Formula, Space group, Theory, Result
NaNd3GeS7, P63, DFT (r2SCAN), mean Bader charge (Na) 0.82 e; mean Bader charge (Nd) 1.99 e; mean Bader charge (Ge) 1.44 e; mean Bader charge (S) -1.18 e
Pu3I7Cl, P3m1, r2SCAN+rVV10, mean Bader charge (Pu) 1.69 e; mean Bader charge (I) -0.62 e; mean Bader charge (Cl) -0.74 e
KGaHfCl6, P-31c, r2SCAN+rVV10, mean Bader charge (K) 0.87 e; mean Bader charge (Ga) 0.80 e; mean Bader charge (Hf) 2.50 e; mean Bader charge (Cl) -0.70 e
Th2Cd3Sn3, Pmmm, DFT (r2SCAN), mean Bader charge (Th) 1.47 e; mean Bader charge (Cd) -0.30 e; mean Bader charge (Sn) -0.68 e
Ca3Ag2Zn4, C2/m, DFT (r2SCAN), mean Bader charge (Ca) 1.36 e; mean Bader charge (Ag) -1.01 e; mean Bader charge (Zn) -0.51 e
LaYNi2Al4, Amm2, DFT (r2SCAN), mean Bader charge (La) 1.29 e; mean Bader charge (Y) 1.60 e; mean Bader charge (Ni) -3.04 e; mean Bader charge (Al) 0.80 e
MnRh5Se8, F-43m, DFT (r2SCAN), mean Bader charge (Mn) 1.06 e; mean Bader charge (Rh) 0.33 e; mean Bader charge (Se) -0.34 e
chromium gallium carbide, R3m, DFT (r2SCAN), mean Bader charge (Cr) 0.93 e; mean Bader charge (Ga) -0.34 e; mean Bader charge (C) -1.53 e
Mg2In9Ga, P4/mmm, DFT (r2SCAN), mean Bader charge (Mg) 1.43 e; mean Bader charge (In) -0.31 e; mean Bader charge (Ga) -0.11 e
BaAu2In2, Pnma, DFT (r2SCAN), mean Bader charge (Ba) 1.33 e; mean Bader charge (Au) -1.03 e; mean Bader charge (In) 0.37 e
AuCu3-type PuPd3, Pm-3m, DFT (r2SCAN), mean Bader charge (Pu) 1.40 e; mean Bader charge (Pd) -0.47 e
bonshtedtite (sodium iron carbonophosphate), -, r2SCAN+U, mean Bader charge (Na) 0.89 e; mean Bader charge (Fe) 1.51 e; mean Bader charge (C) 2.33 e; mean Bader charge (P) 3.87 e; mean Bader charge (O) -1.48 e
Ce2Ni7P4, Pmn21, DFT (r2SCAN), mean Bader charge (Ce) 1.54 e; mean Bader charge (Ni) -0.01 e; mean Bader charge (P) -0.75 e
Nb4Ni2N, Fd-3m, DFT (r2SCAN), mean Bader charge (Nb) 0.91 e; mean Bader charge (Ni) -0.93 e; mean Bader charge (N) -1.81 e
La2YZnS5, Cmc21, DFT (r2SCAN), mean Bader charge (La) 1.83 e; mean Bader charge (Y) 1.93 e; mean Bader charge (Zn) 0.88 e; mean Bader charge (S) -1.29 e
Ag3Ni2RhO6, C2/m, r2SCAN+U, mean Bader charge (Ag) 0.55 e; mean Bader charge (Ni) 1.38 e; mean Bader charge (Rh) 1.63 e; mean Bader charge (O) -1.01 e
gamma-titanium aluminide, -, DFT (r2SCAN), mean Bader charge (Ti) 0.77 e; mean Bader charge (Al) -0.77 e
HfZr2Pt, P4/mmm, DFT (r2SCAN), mean Bader charge (Zr) 0.97 e; mean Bader charge (Pt) -1.81 e
YFe4Sb2, P42/mnm, DFT (r2SCAN), mean Bader charge (Y) 1.63 e; mean Bader charge (Fe) 0.12 e; mean Bader charge (Sb) -1.06 e
Na2MoF6, P42/mnm, r2SCAN+U, mean Bader charge (Na) 0.91 e; mean Bader charge (Mo) 2.64 e; mean Bader charge (F) -0.74 e
MnIn2GaO6, P1, r2SCAN+U, mean Bader charge (Mn) 1.83 e; mean Bader charge (In) 1.96 e; mean Bader charge (Ga) 1.99 e; mean Bader charge (O) -1.29 e
Ac2CoMnO6, Fm-3m, r2SCAN+U, mean Bader charge (Co) 1.43 e; mean Bader charge (Mn) 1.96 e; mean Bader charge (Ac) 2.29 e; mean Bader charge (O) -1.33 e
CsBBr3, Pnnm, r2SCAN+rVV10, mean Bader charge (Cs) 0.85 e; mean Bader charge (B) 1.04 e; mean Bader charge (Br) -0.63 e
K2Ce2InS6, C2/m, r2SCAN+rVV10, mean Bader charge (K) 0.82 e; mean Bader charge (Ce) 1.96 e; mean Bader charge (In) 1.45 e; mean Bader charge (S) -1.17 e
SrPdAgZn, R3m, DFT (r2SCAN), mean Bader charge (Sr) 1.39 e; mean Bader charge (Pd) -0.93 e; mean Bader charge (Ag) -0.56 e; mean Bader charge (Zn) 0.11 e
CaNi2SiP, P4/nmm, DFT (r2SCAN), mean Bader charge (Ca) 1.37 e; mean Bader charge (Ni) -0.35 e; mean Bader charge (Si) 0.18 e; mean Bader charge (P) -0.84 e
La2RhAgZn, P21/m, DFT (r2SCAN), mean Bader charge (La) 1.31 e; mean Bader charge (Rh) -1.35 e; mean Bader charge (Ag) -1.10 e; mean Bader charge (Zn) -0.17 e
trigonal yttrium oxyfluoride, -, DFT (r2SCAN), mean Bader charge (Y) 2.29 e; mean Bader charge (O) -1.44 e; mean Bader charge (F) -0.85 e
UCuGe, P-6m2, DFT (r2SCAN), mean Bader charge (U) 1.51 e; mean Bader charge (Cu) -0.52 e; mean Bader charge (Ge) -0.99 e
C6H12ClNO3, P21, r2SCAN+rVV10, mean Bader charge (C) 0.48 e; mean Bader charge (H) 0.22 e; mean Bader charge (O) -1.18 e; mean Bader charge (N) -1.15 e; mean Bader charge (Cl) -0.76 e
C12H24Ba2Cl2N4NiO18, P-1, r2SCAN+U+rVV10, mean Bader charge (Ba) 1.72 e; mean Bader charge (Ni) 1.35 e; mean Bader charge (C) 0.99 e; mean Bader charge (O) -1.26 e; mean Bader charge (N) -1.30 e; mean Bader charge (H) 0.53 e
Ti6Co5Pd, Immm, DFT (r2SCAN), mean Bader charge (Ti) 1.33 e; mean Bader charge (Co) -1.26 e; mean Bader charge (Pd) -1.67 e